Computed values

| Formula | Space group | Method | Total spin moment [μB/formula unit] |
|---|---|---|---|
| Fe$_{16}$Al$_{6}$GeO$_{32}$ | P1 | r2SCAN meta-GGA | 64.00 |